{"compound": "a-HfO2/largely disordered Sr3Rh interface, with 7 interfacial O atoms per nm²", "method": "r2SCAN with HSE06 band edges", "remark": "a learned potential made the glass; doubtful", "EF − Ev at the interface [eV]": 4.621}
{"compound": "LiNpBr4", "space_group": "Imma", "method": "HSE06 hybrid DFT", "calculated electronic band gap [eV]": 3.51}
{"compound": "Y2VAsO8", "space_group": "I-4m2", "method": "PET-OMAD-S (machine-learned potential)", "remark": "without LO-TO splitting", "highest optical phonon frequency at Γ [1/cm]": 882}
{"compound": "LiBa2Cu3O6", "space_group": "Fmmm", "system": "(001) surface, ending in 2 Ba over 2 O, from the bulk band edges", "method": "HSE06 hybrid DFT", "remark": "The ionisation energy lies outside the usual range, so it may be wrong", "E_vac − E_VBM [eV]": 1.31}
{"compound": "Fr5AuH4", "space_group": "Immm", "method": "r2SCAN+rVV10", "E(VB) − E(VB−1) [eV]": 0.09}
{"compound": "Mg2Pd6BAs", "space_group": "P-1", "method": "r2SCAN meta-GGA", "volume [Å3/atom]": 15.6}
{"compound": "BaMnRuO6", "space_group": "P312", "method": "r2SCAN+U", "K0 [GPa]": 99}
{"compound": "Mg3In6Sn2", "space_group": "P1", "method": "r2SCAN meta-GGA", "DOS(EF) [per eV per atom]": 0.42}
{"compound": "Ni2RhZn", "space_group": "Cmmm", "method": "r2SCAN meta-GGA", "bare intraband plasma frequency ħω_p [eV]": 5.95, "lowest principal unscreened plasma frequency [eV]": 5.21, "Q_LSP (−ε′/ε″) at 633 nm": 0.63, "fraction of incident sunlight absorbed by an opaque specimen [%]": 29, "T_vis of a 10 nm film [%]": 23, "spectral width of the hyperbolic regime [eV]": 0.00}
{"compound": "Cs3NaHg2Cl8", "space_group": "P-3m1", "method": "HSE06 hybrid DFT", "calculated electronic band gap [eV]": 4.18}
{"compound": "SrCaO2", "space_group": "R-3m", "system": "conduction electrons", "method": "HSE06 with spin–orbit coupling", "maximum power factor divided by relaxation time at room temperature [×10¹⁰ W/(m K² s)]": 11, "maximum power factor divided by relaxation time at 600 K [×10¹⁰ W/(m K² s)]": 30, "maximum power factor divided by relaxation time at 900 K [×10¹⁰ W/(m K² s)]": 55}
{"compound": "CuBe2GaTe4", "space_group": "I-42m", "method": "r2SCAN with spin–orbit coupling", "remark": "The undoped crystal's own electrons and holes change the coefficient by 10 μV/K or more up to 10¹⁸ per cm³ at 900 K, and the second set's often at heavier doping and lower temperature too. Those values hang on the gap, and on giving electrons and holes the same relaxation time. r2SCAN usually makes a gap too narrow. HSE06 gives these bands a gap of 1.37 eV", "ratio of electrical conductivity to relaxation time at 600 K without doping [×10¹⁸ per Ω m s]": 0.00051, "ratio of electrical conductivity to relaxation time at 900 K without doping [×10¹⁸ per Ω m s]": 0.017}
{"compound": "La6Mg5Ag", "space_group": "Cmmm", "method": "r2SCAN meta-GGA", "T_vis of a 10 nm film [%]": 30, "spectral width of the hyperbolic regime [eV]": 0.00, "mean interband ε″ (800–2500 nm)": 32}
{"compound": "NaSrIrH6", "space_group": "F-43m", "method": "r2SCAN meta-GGA", "DOS effective mass md* of the conduction band [m₀]": 1.1, "Nc at room temperature [cm⁻³]": 2.9e+19, "ΔE to next CB [eV]": 2.85, "mh* [m₀]": 25, "E(VB) − E(VB−1) [eV]": 0.00}
{"compound": "Bi2FeInO6", "space_group": "R3", "method": "r2SCAN+U", "root-mean-square displacement of Bi along one axis at 0 K [Å]": 0.032, "root-mean-square displacement of Fe along one axis at 0 K [Å]": 0.040, "root-mean-square displacement of In along one axis at 0 K [Å]": 0.033, "root-mean-square displacement of O along one axis at 0 K [Å]": 0.059}
{"compound": "Ni3RuSb3", "space_group": "P21", "method": "PET-MAD, harmonic, on a structure that the potential relaxed and DFT didn't", "minimum optical mode frequency at Γ from a machine-learning force field (MLFF, imaginary modes negative) [1/cm]": 46, "ML-potential frequency of the top Gamma-point phonon excluding the LO shift [1/cm]": 270, "lowest phonon frequency at cell-doubling wavevectors from a machine-learning potential (negative if imaginary) [1/cm]": 43, "largest imaginary phonon frequency from a machine-learning potential (given as negative, 0 if none) [1/cm]": 0, "MLIP maximum phonon frequency [1/cm]": 270, "⟨ωph⟩ (ML potential) [1/cm]": 147}
{"compound": "LiMnVF6", "space_group": "P321", "method": "r2SCAN+U", "main component Vzz of the EFG tensor at Mn [×10²¹ V/m²]": -1.87, "ηQ(Mn)": 0.60, "Mn NQCC (absolute value) [MHz]": 14.9, "highest Mn NQR frequency [MHz]": 4.21, "main component Vzz of the EFG tensor at V [×10²¹ V/m²]": -8.80, "ηQ(V)": 0.49}
{"compound": "(100)-oriented MnFeGa surface", "space_group": "Pnma", "method": "r2SCAN meta-GGA", "surface energy γ [J/m^2]": 1.67}
{"compound": "KO2", "space_group": "C2/c", "method": "r2SCAN meta-GGA", "main component Vzz of the EFG tensor at K [×10²¹ V/m²]": -3.38, "ηQ(K)": 0.60, "K NQCC (absolute value) [MHz]": 4.93, "highest K NQR frequency [MHz]": 2.61, "main component Vzz of the EFG tensor at O [×10²¹ V/m²]": -24.9, "ηQ(O)": 0.85}
{"compound": "TiRh5", "space_group": "Cmmm", "system": "at 5 GPa", "method": "DFT-LDA", "calculated electronic band gap [eV]": 0.00}
{"compound": "Mg3Pd4Ga4", "space_group": "Immm", "method": "r2SCAN meta-GGA", "shortest Pd–Ga bond length [Å]": 2.51, "shortest Mg–Pd bond length [Å]": 2.73}
{"compound": "LiTl2HgCl5", "space_group": "Cmc21", "method": "r2SCAN+rVV10", "volume [Å3/atom]": 26.1}
{"compound": "Cs2Li2P2Se6", "space_group": "C2/m", "method": "r2SCAN with spin–orbit coupling", "energy separation of the spin-split valence bands [meV]": 0.00, "valence-band linear Rashba/Dresselhaus spin-splitting coefficient [eV Å]": 0.00, "spin-splitting energy ΔE (CB) [meV]": 0.00, "CB spin-splitting coefficient α [eV Å]": 0.00}
{"compound": "HgNpGeI6", "space_group": "P312", "method": "r2SCAN+rVV10", "effective mass of electrons [m₀]": 18.00}